DFT results

DFT (r2SCAN) gives the Y3Mg2Pd3(11-22) surface in P63/mcm a γ_surf of 1.2 J/m2.
DFT (r2SCAN) gives MgBe2N2 in P-3m1 a gravimetric heat capacity at constant volume (298 K) of 1.01 J g⁻¹ K⁻¹.
r²SCAN+rVV10 gives C8H9F8N4NiSb in P4/nmm (remark: without LO-TO splitting) a maximum zone-center phonon frequency (no LO-TO splitting) of 3243 cm^-1.
DFT (LDA) predicts that Fe2PtB2 in P4/mbm has a V/N of 9 Å^3/atom.